Li4Ba3Sb4 [Immm] / HSE06 + SOC / undoped c-axis Seebeck coefficient at 300 K 246 uV/K / undoped c-axis Seebeck coefficient at 600 K 315 uV/K / undoped c-axis Seebeck coefficient at 900 K 292 uV/K
Li2UF5 [Pmmn] / r²SCAN+U / m_e* (DOS) 0.85 mₑ / effective density of states at the conduction band edge at 300 K 2e+19 cm⁻³ / splitting between the lowest CB and the next like-spin CB 0.17 eV / hole DOS mass m_dh 45 mₑ / effective DOS N_v (T = 300 K) 7.6e+21 cm⁻³ / ΔE to next VB (same spin) 0.00 eV
AlB₄P₃Sb₂ [R3m, No. 160] / r²SCAN+rVV10 / volume per atom 15.9 Å³ per atom
RuCoCaO₆ [P312, No. 149] / r²SCAN+U / K/μ 2.31 / longitudinal elastic wave velocity (v_l) 6.25 km/s / S-wave velocity V_S 3.27 km/s / Debye sound velocity v_D 3.66 km/s / θ_D 478 K / κ_ph,min 1.4 W/m-K
Li₂NaBP₂O₈ [P-1, No. 2] / r²SCAN / hole effective mass at 9 degrees from the crystallographic a direction 2.6 mₑ / hole eff. mass (10° from ab-plane normal) 5.4 mₑ / m_h* (4° from b) 16 mₑ
LuZn4 [I4/mmm] / r²SCAN+rVV10 / formation energy per atom -0.23 eV per atom
Mo₂VNb [Fm-3m, No. 225] / PBEsol / bulk modulus B_0 236 GPa
PdRuTi₂ [P4/mmm, No. 123] / r²SCAN / ρλ along the worst axis 8.78 ×10⁻¹⁶ Ω m²